First-principles data

OFR2 run on CoPd8 (I4/mmm) finished: magnetic moment per formula unit = 4.59 μB
PBE+U run on Ba2Sr3Cr5O15 (P4mm) (remark: another spin order may be lower) finished: magnetic moment per formula unit = 3.35 μB
HSE06 run on BaAgTiNbO6 (F-43m) finished: magnetic moment = 0.00 μB/formula unit
r2SCAN run on Sr3SnO4 (Cm) finished: total spin moment = 0.00 μB/formula unit
r2SCAN run on SrIrSi3 (I4mm) finished: magnetic moment per formula unit = 0.00 μB
r2SCAN+rVV10 run on Rb2BaCl6 (P-1) finished: net magnetic moment = 0.00 μB/formula unit
r2SCAN+rVV10 run on NaAgSn2Te3 (R3m) finished: total magnetization per formula unit = 0.00 μ_B
r2SCAN run on CsNaCdO2 (C2/c) finished: magnetic moment per formula unit = 0.00 μB